DFT results

rev-vdW-DF2 predicts that monoclinic Bi<sub>2</sub>TeSe<sub>2</sub> (C2/m, No. 12) has a unit cell volume (20 atoms) of 619.7 Å³.
r2SCAN meta-GGA predicts that hexagonal RbICl<sub>2</sub> (rubidium dichloroiodide) (P6<sub>3</sub>/mmc, No. 194) has a unit cell volume (8 atoms) of 376.5 Å³ and a volume per atom of 47.07 Å³.
r²SCAN+U predicts that Mn3Nb6O11 (P-3m1) has a unit cell volume (Z = 1) of 245.2 Å³ and a volume per atom of 12.26 Å³.
BEEF-vdW gives Cd3Sb2S4Te2 (R-3m) a unit cell volume (hexagonal axes) of 857.7 Å³, a number of formula units Z of 3 and a volume per atom of 25.99 Å³.
r2SCAN meta-GGA predicts that MoAl2 (P6/mmm) has a unit cell volume (Z = 1) of 44.92 Å³ and a volume per atom of 14.97 Å³.
r2SCAN meta-GGA gives monoclinic Ag<sub>3</sub>Zn<sub>8</sub> (C2/m, No. 12) a unit cell volume of 326.2 Å³ and a number of atoms in the cell of 22.
r2SCAN meta-GGA predicts that Pr2Co3RuGe4 (P-4m2) has a unit cell volume (Z = 1) of 172.6 Å³.
GGA-PBEsol gives fcc scandium dihydride a unit cell volume of 105.5 Å³, a number of formula units Z of 4 and a volume per atom of 8.790 Å³.
SevenNet-0 (machine-learned potential) predicts that orthorhombic SnPb<sub>3</sub>Se<sub>2</sub>S<sub>2</sub> (Pmm2, No. 25) has a unit cell volume of 227.8 Å³ and a number of atoms in the cell of 8.
r²SCAN+rVV10 gives orthorhombic Hg<sub>3</sub>In<sub>2</sub>Te<sub>5</sub>Br<sub>2</sub> (Imm2, No. 44) a unit cell volume (24 atoms) of 856.6 Å³.
AM05 predicts that tetragonal Ga<sub>5</sub>Sb<sub>4</sub>As (I-4m2, No. 119) has a unit cell volume of 560.6 Å³ and a number of atoms in the cell of 20.
r2SCAN meta-GGA gives tetragonal Ti<sub>2</sub>MnPt<sub>2</sub>CuAl<sub>2</sub> (P-4m2, No. 115) a unit cell volume of 115.8 Å³ and a number of formula units Z of 1.
DFT-LDA predicts that fluorite-type silica has a unit cell volume of 92.52 Å³ and a number of atoms in the cell of 12.
r2SCAN meta-GGA predicts that monoclinic Ir<sub>2</sub>Si<sub>2</sub>O<sub>7</sub> (C2/m, No. 12) has a unit cell volume (Z = 2) of 243.5 Å³.
r²SCAN+rVV10 predicts that orthorhombic Sr<sub>2</sub>Ni<sub>3</sub> (Cmce, No. 64) has a unit cell volume of 393.9 Å³ and a number of atoms in the cell of 20.
GGA-PBEsol gives CdHgC4N4Se4 (I-4) a unit cell volume of 652.3 Å³ and a number of formula units Z of 2.